[r2SCAN] tetragonal GdFeCoSi2 [I-4m2], Mössbauer hyperfine parameters of 155Gd: Gd IS (vs. SmPd3 source) = 0.47 mm/s, Gd quadrupole coupling constant = -4.06 mm/s, electric field gradient Vzz at Gd = -9.22 ×10²¹ V/m², Gd quadrupolar asymmetry parameter ηQ = 0.00
[r2SCAN] hexagonal GdCd3 [P6_3/mmc], Mössbauer hyperfine parameters of 155Gd: Gd IS (vs. SmPd3 source) = 0.54 mm/s, Gd quadrupole coupling constant = 2.56 mm/s, electric field gradient Vzz at Gd = 5.81 ×10²¹ V/m², Gd quadrupolar asymmetry parameter ηQ = 0.00
[r2SCAN+rVV10] orthorhombic SrGdAgTe2Se [Cmcm], Mössbauer hyperfine parameters of 155Gd: Gd IS (vs. SmPd3 source) = 0.57 mm/s, Gd quadrupole coupling constant = -1.38 mm/s, electric field gradient Vzz at Gd = -3.14 ×10²¹ V/m², Gd quadrupolar asymmetry parameter ηQ = 0.87
[r2SCAN+rVV10] orthorhombic CsGdMnS3 [Cmcm], Mössbauer hyperfine parameters of 155Gd: Gd IS (vs. SmPd3 source) = 0.51 mm/s, Gd quadrupole coupling constant = 3.56 mm/s, electric field gradient Vzz at Gd = 8.09 ×10²¹ V/m², Gd quadrupolar asymmetry parameter ηQ = 0.53
[r2SCAN] hexagonal FrGdO2 [P6_3/mmc], Mössbauer hyperfine parameters of 155Gd: Gd IS (vs. SmPd3 source) = 0.53 mm/s, Gd quadrupole coupling constant = 9.99 mm/s, electric field gradient Vzz at Gd = 22.7 ×10²¹ V/m², Gd quadrupolar asymmetry parameter ηQ = 0.00
[r2SCAN+rVV10] Cs2KGdAt6 [Fm-3m], 155Gd Mössbauer spectrum: Gd IS (vs. SmPd3 source) = 0.52 mm/s, Gd quadrupole coupling constant = 0.00 mm/s
[r2SCAN] GdCdTiSbO7 [Imma], 155Gd Mössbauer spectrum: Gd IS (vs. SmPd3 source) = 0.59 mm/s, Gd quadrupole coupling constant = -11.05 mm/s, electric field gradient Vzz at Gd = -25.1 ×10²¹ V/m², Gd quadrupolar asymmetry parameter ηQ = 0.40